DFT results

HSE06 with spin-orbit coupling where it matters, averaged at 300 K gives AgCsTe (#194) (carriers: both) a HSE06 mean hole effective mass mh* of 0.24 mₑ.